Computed values

Compound; Space group; Case; Theory; Median group velocity of heat-carrying phonons along the direction of highest thermal conductivity [km/s]; Median phonon scattering time for heat-carrying modes in the direction of best heat conduction [ps]
monoclinic RuTe2O6; P21/c, no. 14; at 300 kelvin; r2SCAN; 1.8; 16